DFT results

We ran HSE06 on K2SiAs2 (No. 72) and found that its theoretical minimum direct energy gap is 2.09 eV.
When In5Ga2Sb3As4 (R3m) is calculated with r2SCAN, the frequency of the lowest Γ-point optical mode (negative values denote imaginary frequencies) is 23.21 cm-1.
We ran r2SCAN on GdCdSbO (No. 129) and found that its n-type DOS effective mass is 1.9 mₑ, its 300 K effective density of conduction-band states NC is 6.4e+19 cm⁻³, its energy offset of the next same-spin conduction band is 0.00 eV, its hole effective mass is 0.37 mₑ, its mh* (DOS) is 2.7 mₑ and its effective density of states for holes at room temperature is 1.1e+20 cm⁻³.
We ran r2SCAN+U on AlCrW2O8 (No. 13) (calculated at 300 K) and found that its phononic part of the thermal conductivity is 9.7 W/mK, its isotopically pure lattice thermal conductivity is 9.8 W/mK, its lattice thermal conductivity κL for 100 nm grains is 5.9 W/mK, its lattice heat diffusivity is 3.4 mm²/s, its isochoric heat capacity Cv is 2.87 MJ/(m³ K) and its anharmonic phonon line width in % of frequency (heat-capacity-weighted average) is 1.2.
We ran r2SCAN on Hf2NiSn (No. 11) and found that its imaginary part of the dielectric constant due to interband transitions at 3 eV is 12 and its imaginary part of the dielectric constant due to interband transitions at 5 eV is 11.
When Ca2Rh5AlB2 (No. 127) is calculated with r2SCAN, the R at λ = 450 nm is 42 %, the R at λ = 550 nm is 47 %, the R at λ = 633 nm is 46 % and the R at λ = 650 nm is 46 %.
We ran r2SCAN+SOC on La3YO6 (R-3) and found that its valence-band spin-splitting energy is 0.00 meV, its spin-splitting parameter α of the valence band is 0.00 eV Å, its conduction-electron spin splitting is 0.00 meV and its conduction-band spin-splitting coefficient α is 0.00 eV Å.
When TlIn2TiBr6 (P-1) is calculated with r2SCAN+U+rVV10, the size of the spin moment per titanium atom with spin-orbit interaction included is 0.88 μ_B and the total spin moment M_spin with spin–orbit coupling (SOC) is 1.00 μB per formula unit.